{"compound": "CsRb5Br6", "space_group": "C2/m", "method": "r2SCAN+rVV10", "B/G": 2.17, "longitudinal speed of sound [km/s]": 2.66, "vt [km/s]": 1.42, "mean sound velocity vm [km/s]": 1.59, "Debye temp. [K]": 137, "κL,min [W/mK]": 0.26}
{"compound": "triclinic Ag6S2F3", "space_group": "P-1, no. 2", "method": "r2SCAN meta-GGA", "remark": "metallic, and in good metals electrons carry most of the heat", "B/G": 5.79, "longitudinal speed of sound [km/s]": 3.12, "vt [km/s]": 1.17, "mean sound velocity vm [km/s]": 1.33, "Debye temp. [K]": 153, "κL,min [W/mK]": 0.46}
{"compound": "HfFe6Ge6", "space_group": "P6/mmm", "method": "r2SCAN meta-GGA", "remark": "metallic, and in good metals electrons carry most of the heat", "B/G": 1.64, "longitudinal speed of sound [km/s]": 5.47, "vt [km/s]": 3.17, "mean sound velocity vm [km/s]": 3.52, "Debye temp. [K]": 437, "κL,min [W/mK]": 1.1}
{"compound": "orthorhombic CuTaS3", "space_group": "Pnma, no. 62", "method": "r2SCAN meta-GGA", "B/G": 1.76, "longitudinal speed of sound [km/s]": 3.90, "vt [km/s]": 2.22, "mean sound velocity vm [km/s]": 2.47, "Debye temp. [K]": 271, "κL,min [W/mK]": 0.63}
{"compound": "hexagonal Ba5Ru2O10", "space_group": "P63/mmc, no. 194", "method": "r2SCAN meta-GGA", "B/G": 2.43, "longitudinal speed of sound [km/s]": 4.67, "vt [km/s]": 2.41, "mean sound velocity vm [km/s]": 2.70, "Debye temp. [K]": 317, "κL,min [W/mK]": 0.82}
{"compound": "orthorhombic NbCoRhPt", "space_group": "Pmmm, no. 47", "method": "r2SCAN meta-GGA", "remark": "metallic, and in good metals electrons carry most of the heat", "B/G": 1.87, "longitudinal speed of sound [km/s]": 5.65, "vt [km/s]": 3.15, "mean sound velocity vm [km/s]": 3.51, "Debye temp. [K]": 432, "κL,min [W/mK]": 1.1}
{"compound": "tetragonal Ba3In2O5Te", "space_group": "P4/mmm, no. 123", "method": "r2SCAN meta-GGA", "B/G": 1.91, "longitudinal speed of sound [km/s]": 4.49, "vt [km/s]": 2.49, "mean sound velocity vm [km/s]": 2.77, "Debye temp. [K]": 305, "κL,min [W/mK]": 0.72}
{"compound": "rhombohedral Ca3Pt7Si2", "space_group": "R-3m, no. 166", "method": "r2SCAN meta-GGA", "remark": "metallic, and in good metals electrons carry most of the heat", "B/G": 2.33, "longitudinal speed of sound [km/s]": 4.36, "vt [km/s]": 2.28, "mean sound velocity vm [km/s]": 2.55, "Debye temp. [K]": 289, "κL,min [W/mK]": 0.72}